First-principles data

With r2SCAN+rVV10, we obtain for Ir(111) on TaSi2(10−11) (C40 structure) (remark: this method failed its lab check) a W_sep of 4.52 J m⁻², a work of adhesion Wad (at most 2γ_metal) of 4.52 J m⁻² and an equilibrium wetting angle θeq of 56 degrees.
Calculations on rhombohedral MoB2(10-14) on top of hexagonal MoN(10-11) with r2SCAN+rVV10 yield a W_sep of 3.81 J m⁻², a minimum interfacial distance of 2.13 Å and a Φ(MoB2) − Φ(MoN) of 1.16 eV.
With r2SCAN+rVV10, we obtain for P42/nmc ZrO2(100) on R-3m CdCN2(01-12) a W_sep of 1.67 J m⁻², a minimum interfacial distance of 2.30 Å and an interfacial dipole of 0.0599 eV.
With r2SCAN+rVV10, we obtain for Sb(0001) on TiO2(101) (rutile structure) (remark: this method failed a lab check: a work of adhesion's change between two substrates) a W_sep of 0.30 J m⁻², a work of adhesion Wad (at most 2γ_metal) of 0.30 J m⁻² and an equilibrium wetting angle θeq of 90 degrees.